crystal	space group	method	remark	net magnetisation [μB per formula unit]
FeCoSi	C2/m	r2SCAN	the magnetic order is undecided	0.00
CoPt2Cu	Pmmm, orthorhombic	r2SCAN	-	2.74
Ra3In2O5Cl2	I4/mmm, tetragonal	r2SCAN+rVV10	-	0.00
CuGaSi2As4	Pc, monoclinic	HSE06	-	0.00
Bi4ZnW3O16	Ccc2, orthorhombic	r2SCAN	-	0.00
Mn3PtPdNi7	Pmmm, orthorhombic	LDA+SOC	another spin order may be lower	12.81
LiFe2O3	Cc, monoclinic	r2SCAN+U	-	0.00
LiAgGeO2	Iba2	r2SCAN	-	0.00
L10 NiFe	-	PBE	-	3.27
K2LiAlH6	R-3m, rhombohedral	r2SCAN	-	0.00
PrPt3B	P4mm	r2SCAN	4f moments left out	0.00
LiI	P6_3mc, hexagonal	r2SCAN+rVV10	-	0.00
HfNbTi2O8	P-4m2, tetragonal	PBE	another spin order may be lower	0.92
SnSb2Te3I2	R-3m, rhombohedral	r2SCAN+rVV10	-	0.00
V3ReS6Se2	P3m1, trigonal	PBE+D3(BJ)	another spin order may be lower	1.70
Fe2As	P4/nmm	optB86b-vdW	in its own antiferromagnetic order	0.00